compound & symmetry & functional & result \\
\hline
Rb2NiPd2O6 & C2/m & r2SCAN+U & field gradient Vzz (Rb) -12.3 ×10²¹ V/m²; field gradient's asymmetry (Rb) 0.05; quadrupole coupling size (Rb) 39.7 MHz; highest NQR line (Rb) 19.9 MHz; field gradient Vzz (Ni) 0.92 ×10²¹ V/m²; field gradient's asymmetry (Ni) 0.50 \\
Sr$_2$P$_7$Br & #198 & r2SCAN meta-GGA & field gradient Vzz (Br) -4.93 ×10²¹ V/m²; field gradient's asymmetry (Br) 0.00; quadrupole coupling size (Br) 36.8 MHz; highest NQR line (Br) 18.4 MHz \\
Al$_3$C & #166 & r2SCAN meta-GGA & field gradient Vzz (C) 1.79 ×10²¹ V/m²; field gradient's asymmetry (C) 0.00 \\
AgNaKSb & #11 & r2SCAN+rVV10 & field gradient Vzz (K) -1.12 ×10²¹ V/m²; field gradient's asymmetry (K) 0.15; quadrupole coupling size (K) 1.63 MHz; highest NQR line (K) 0.819 MHz; field gradient Vzz (Na) 0.54 ×10²¹ V/m²; field gradient's asymmetry (Na) 0.49 \\
GaAuAg$_4$ & #38 & r2SCAN meta-GGA & field gradient Vzz (Ga) 2.15 ×10²¹ V/m²; field gradient's asymmetry (Ga) 0.25; quadrupole coupling size (Ga) 8.88 MHz; highest NQR line (Ga) 4.49 MHz \\
Ga$_2$ZnMg$_3$Y$_3$ & #189 & r2SCAN meta-GGA & field gradient Vzz (Y) -5.60 ×10²¹ V/m²; field gradient's asymmetry (Y) 0.96; field gradient Vzz (Mg) 0.12 ×10²¹ V/m²; field gradient's asymmetry (Mg) 0.87; quadrupole coupling size (Mg) 0.600 MHz; highest NQR line (Mg) 0.162 MHz \\
HfPSe & #71 & r2SCAN meta-GGA & field gradient Vzz (Se) -2.06 ×10²¹ V/m²; field gradient's asymmetry (Se) 0.90 \\
In$_2$TlNaBr$_4$ & #10 & r2SCAN+rVV10 & field gradient Vzz (Na) 0.101 ×10²¹ V/m²; field gradient's asymmetry (Na) 0.19; quadrupole coupling size (Na) 0.253 MHz; highest NQR line (Na) 0.127 MHz; field gradient Vzz (Tl) -3.32 ×10²¹ V/m²; field gradient's asymmetry (Tl) 0.41 \\